DFT results

| Compound | Symmetry | Case | Functional | Remark | Result |
|---|---|---|---|---|---|
| MoRhCoCu | F4̄3m | - | SCAN | not the ground state; doubtful: it includes the strain energy of another functional's geometry | ΔHf 0.03 eV per atom |
| ScMgHfAg | P4mm | - | r²SCAN | - | total DOS at the Fermi energy calculated with SOC 0.75 per eV per atom |
| La5IrSe4 | I4/mmm | - | r2SCAN+rVV10 | - | average Bader charge of La 1.54 e; average Bader charge of Ir -1.88 e; average Bader charge of Se -1.46 e |
| C₆H₄ClIO | P2₁/c | - | r2SCAN+rVV10 | - | distance to the convex hull 264 meV/atom; cohesion energy 4.84 eV per atom; volumetric mass density 2.41 g/cm³; spin-orbit-corrected formation energy per atom -0.132 eV per atom |
| TiSb₂ (101) on Cu₂ZnSnS₄ (100) | - | - | r2SCAN+rVV10 | this method failed a lab check: work of separation | separation work 1.15 J m⁻² |
| Nb₅Ir | Cmmm | fixed V₅Ir cell | r²SCAN | without LO-TO splitting | top zone-centre optical mode 361 cm^-1 |
| C11H14N2O3 | P1 | - | r2SCAN+rVV10 shifted to the HSE06 gap | - | direct absorption onset at α = 1 μm⁻¹ 3.45 eV; calculated absorption threshold measured from the band-gap energy 0.02 eV; direct absorption onset at α = 10 μm⁻¹ 3.47 eV; direct absorption coefficient at 589 nm 0.00 per μm; ideal PCE at 0.5 μm absorber thickness (direct transitions only) 1.5 % |
| RbBrO4 | Pnma | - | r²SCAN | - | ΔHf -0.43 eV per atom |